Calculated properties

GFN1-xTB (tight binding) gives Ag (R-3m) a unit cell volume (hexagonal axes, 9 atoms) of 170.2 Å³.
MACE-MPA-0 (machine-learned potential) gives monoclinic Fe3Cu5 (P2/m, monoclinic) a unit cell volume (8 atoms) of 96.50 Å³.
DFT-PBEsol gives hexagonal Be9O6N2 (P6_3/mmc, hexagonal) a volume of the unit cell (34 atoms) of 233.9 Å³.
r²SCAN+rVV10 gives hexagonal Rb2W3Mo3S6 (P-6, hexagonal) a unit cell volume of 306.9 Å³ and a number of atoms in the cell of 14.
DFT-r2SCAN predicts that cubic Ca2Pd6Al (Fm-3m, cubic) has a unit-cell volume (Z = 4) of 643.0 Å³ and a volume per atom of 17.86 Å³.
DFT-PBEsol gives Sr2SeH2 (P-3m1) a unit cell volume of 108.7 Å³, a number of formula units Z of 1 and a volume per atom of 21.74 Å³.
DFT-HSE06 predicts that orthorhombic Au7Cu (Cmmm, orthorhombic) (remark: doubtful: it relaxed to a cell whose proportions differ from the given one's by over 8%) has a unit cell volume of 271.1 Å³ and a number of formula units Z of 2.
rev-vdW-DF2 gives orthorhombic InSbS3 (Cmc2_1, orthorhombic) a volume of the conventional unit cell (Z = 4) of 479.0 Å³ and a volume per atom of 23.95 Å³.
r²SCAN+U+rVV10 predicts that KYVCl6 (P-31c) has a volume of the conventional unit cell (Z = 2) of 511.4 Å³.
MACE-MPA-0 (machine-learned potential) gives orthorhombic AuAlTi2O6 (Pmm2, orthorhombic) a unit cell volume (10 atoms) of 143.6 Å³.
MACE-MPA-0 (machine-learned potential) predicts that Co7GeSi6 (P4/mmm) has a unit cell volume of 149.9 Å³, a number of atoms in the cell of 14 and a volume per atom of 10.71 Å³.
r²SCAN+U gives 6H-CsNiF3 a unit cell volume of 460.2 Å³ and a number of formula units Z of 6.